DFT results

With PET-OMat-S (machine-learned potential), we obtain for AgGaSe2 (P42/m) a unit-cell volume of 274.1 Å³ and a number of formula units Z of 2.
With SevenNet-l3i5 (machine-learned potential), we obtain for Sr2HfZrO6 (#124) a volume of the unit cell of 283.1 Å³ and a number of atoms in the cell of 20.
Calculations on Rb3Na9Bi4 (#221) with r2SCAN+rVV10 yield a volume of the conventional unit cell of 485.1 Å³, a number of atoms in the cell of 16 and a volume per atom of 30.32 Å³.
With PET-MAD-S 1.6 (machine-learned potential), we obtain for Cd3HgZn2S6 (P3m1) a conventional cell volume (Z = 1) of 282.1 Å³.
With BEEF-vdW, we obtain for Ga2BiAsO8 (#65) a volume of the unit cell (Z = 2) of 268.7 Å³.
With r2SCAN, we obtain for TbOsGa3 (#221) a unit cell volume (Z = 3) of 261.6 Å³.
With PBEsol, we obtain for ScCoSi (#62) a volume of the conventional unit cell (12 atoms) of 170.8 Å³.
With PET-OMAD-S (machine-learned potential), we obtain for Mg2GeSiN4 (#82) a conventional cell volume of 179.1 Å³ and a number of formula units Z of 2.
With r2SCAN+rVV10, we obtain for Ti3Ni2AgAl15 (#8) a unit cell volume (42 atoms) of 649.2 Å³ and a volume per atom of 15.46 Å³.
Calculations on NiCu2Be2Ga (#139) with r2SCAN yield a cell volume V (Z = 4) of 257.8 Å³ and a volume per atom of 10.74 Å³.
With r2SCAN+D3(BJ), we obtain for C2H8ClNOGe (#2) a volume of the unit cell of 307.3 Å³ and a number of atoms in the cell of 28.
With rVV10, we obtain for molybdenum ditelluride (#187) a volume of the unit cell of 246.1 Å³ and a number of atoms in the cell of 9.
With r2SCAN+rVV10, we obtain for La3FeBi (R3m) a conventional cell volume (hexagonal axes, Z = 3) of 431.1 Å³.
With PBE, we obtain for TaNbN2 (#187) a cell volume V of 87.51 Å³ and a number of formula units Z of 2.
Calculations on CeTi2Si2 (I4/mmm) with PBE yield a unit-cell volume (10 atoms) of 188.4 Å³.
Calculations on Bi2InO4F (#10) with r2SCAN yield a unit-cell volume (Z = 1) of 119.0 Å³.
With r2SCAN, we obtain for LaRuB4 (#65) a unit-cell volume (24 atoms) of 267.6 Å³.
Calculations on Cs2RbTaO8 (#121) with MACE-MPA-0 (machine-learned potential) yield a unit cell volume (Z = 2) of 469.1 Å³.
With rSCAN, we obtain for MgYCu4 (#216) a unit cell volume (24 atoms) of 368.7 Å³.
With r2SCAN, we obtain for GaSc4N5 (Imm2) a unit cell volume (20 atoms) of 276.3 Å³.
With r2SCAN+rVV10, we obtain for Hg3CdTe4 (#215) a unit-cell volume of 278.1 Å³ and a number of formula units Z of 1.
With optB86b-vdW, we obtain for chalcopyrite manganese germanium diarsenide a volume of the conventional unit cell of 368.5 Å³ and a number of formula units Z of 4.
Calculations on Ca3Cu2O4Br2 (I4/mmm) with optB86b-vdW yield a unit cell volume (Z = 2) of 347.8 Å³ and a volume per atom of 15.81 Å³.
Calculations on SiTiN2 (#166) with PET-MAD-S 1.6 (machine-learned potential) yield a unit cell volume (hexagonal axes, 12 atoms) of 102.8 Å³.
With PET-MAD-S 1.6 (machine-learned potential), we obtain for K4BiSb3S4Se4 (#8) a unit-cell volume (Z = 2) of 940.0 Å³ and a volume per atom of 29.38 Å³.
Calculations on MgCo6P4 (P-6m2) with PBE yield a unit cell volume (11 atoms) of 125.2 Å³.
With PBEsol, we obtain for Pb2CdSnSe4 (#166) a volume of the conventional unit cell (hexagonal axes, 24 atoms) of 630.1 Å³.
Calculations on SnZr2STe4Se (#8) with r2SCAN (remark: doubtful: it relaxed to a cell whose proportions differ from the given one's by over 8%) yield a unit cell volume of 567.9 Å³ and a number of formula units Z of 2.
With PET-MAD-S 1.6 (machine-learned potential), we obtain for Sr2SiTeSe3 (#11) a volume of the unit cell (14 atoms) of 409.5 Å³ and a volume per atom of 29.25 Å³.
Calculations on NbFe4Co (#216) with HSE06 (remark: doubtful) yield a unit-cell volume of 326.0 Å³, a number of atoms in the cell of 24 and a volume per atom of 13.58 Å³.
With LDA, we obtain for cubic perovskite BaNbO3 (Pm-3m) a cell volume of 65.72 Å³ and a number of formula units Z of 1.
With r2SCAN, we obtain for nitinol (#139) a unit cell volume (32 atoms) of 428.8 Å³ and a volume per atom of 13.40 Å³.